Simulation summary

[r2SCAN+rVV10] hexagonal CrAs (space group P63/mmc): total magnetic moment = 0.00 μB/formula unit
[r2SCAN+rVV10] orthorhombic Sc3AlC3 (space group Pmma): magnetic moment per formula unit = 0.00 μB
[MS0] Zr3MoS4Se2Te2 (space group P1) (remark: another spin order may be lower): magnetic moment per formula unit = 2.00 μB
[PBE] hexagonal YOs3B2 (space group P6/mmm): magnetic moment per formula unit = 0.00 μB
[PBEsol] hexagonal Co3NiCu3In (space group P-6m2) (remark: another spin order may be lower): net magnetic moment per f.u. = 4.97 μB
[HSE06] cubic CaV2O4 (space group Fd-3m) (remark: another spin order may be lower): net magnetic moment per f.u. = 4.00 μB
[r²SCAN] VPd6Zn5 (space group Cmmm): total magnetization = 0.00 μB per formula unit
[r²SCAN] hexagonal CaHg3 (space group P63/mmc): total spin moment per formula unit = 0.00 μB